| Crystal | Space group | Functional | Remark | Result |
|---|---|---|---|---|
| rhombohedral Ga5P3AsSb | R3m | MACE-MPA-0 (machine-learned potential) | - | cell volume V (hexagonal axes) 690.5 Å³; number of formula units Z 3 |
| monoclinic Nb2VC2 | C2/c | DFT-r2SCAN | - | cell volume V 246.0 Å³; number of formula units Z 4 |
| tetragonal MgNiO2 | I4_1/amd | DFT-r2SCAN | not the ground state | cell volume V 147.1 Å³; number of atoms in the cell 16 |
| NaBiF6 | R-3 | r2SCAN+rVV10 | - | cell volume V (hexagonal axes, 24 atoms) 353.0 Å³ |